We ran PET-OMat-S (machine-learned potential) on Pt4PdTe [Cm, no. 8] and found that its GH is 28.26 GPa, its VRH Young's modulus is 80.33 GPa, its largest normal-mode wavenumber at the simulation cell's Brillouin-zone center is 174.9 cm-1, its VRH Poisson's ratio is 0.421, its polycrystalline longitudinal elastic wave velocity vl is 3.531 km/s and its shear sound speed (polycrystalline) is 1.303 km/s.
We ran r²SCAN on Cu3SbTe2S2 [Cmm2] and found that its average distance from Te to its 4 nearest neighbors is 2.628 Å.
When Pt4NiCo5 [Pmmm, no. 47] is calculated with r²SCAN, the bulk modulus is 226 GPa.
We ran HSE06 with spin–orbit coupling on In2BiTe4 [P4/nnc, no. 126] and found that its intrinsic electrical conductivity divided by the relaxation time at 600 K is 0.00015 ×10¹⁸ per Ω m s and its intrinsic electrical conductivity divided by the relaxation time at 900 K is 0.0085 ×10¹⁸ per Ω m s.
When the (010) surface of ordered InP0.5Sb0.5 [P21/m, no. 11] (film thickness 11.0 Å) is calculated with HSE06, the density of electronic states g(E) within roughly 0.2 eV on either side of the Fermi level is 0.299 states/eV per atom.
We ran r²SCAN+rVV10 on GaTlRb2Br4 [P2/m, no. 10] and found that its shortest Ga–Br bond length is 3.20 Å, its shortest Tl–Br bond length is 3.29 Å and its shortest Rb–Br bond length is 3.35 Å.
When In2Ir2B [Immm, no. 71] (under 1.5 GPa) is calculated with r²SCAN, the lowest ω_opt(Γ) (< 0 if imaginary) is 80.13 cm-1.
We ran r²SCAN+U on Sr3FeO4F [I4/mcm] and found that its shortest Fe–O bond length is 1.88 Å, its shortest Sr–O bond length is 2.42 Å and its shortest Sr–F bond length is 2.53 Å.
When titanium-site calcium in anatase titanium dioxide [I41/amd, no. 141] is calculated with DD-RSH-CAM, the ZPL of the conduction-band-to-defect transition (initial charge state -1) is 2.67 eV, the structural relaxation energy after a defect of charge -1 captures an electron is 1.78 eV, the avg. phonon energy (e⁻ capture at q = -1) is 55 meV, the lower-bound estimate of the Huang–Rhys parameter S for electron trapping in charge state -1 is 32.6, the classical electron capture barrier ΔEb (initial charge -1) is 0.11 eV and the peak emission energy Eem for electron capture at charge -1 (if radiative) is 0.89 eV.
We ran HSE06 on selenium-site antimony in AsSe2 [C2, no. 5] (Wyckoff 4c, x = 0.03, y = 0.28, z = 0.93) and found that its ε(+1/0) − Ev is 0.57 eV, its Ec − ε(+1/0) is 1.20 eV, its ε(0/-1) − Ev is 0.79 eV and its Ec − ε(0/-1) is 0.98 eV.
When CsCl-type iron rhodium is calculated with GGA-PBEsol, the spin-resolved e-ph coupling parameter λ (minority spin) is 1.03 and the minority-spin transport electron-phonon coupling constant is 1.04.
When ordered Mg0.75Cd0.25Te [P-4m2, no. 115] is calculated with r²SCAN+rVV10, the magnetic moment per atom is 0.00 μB per atom.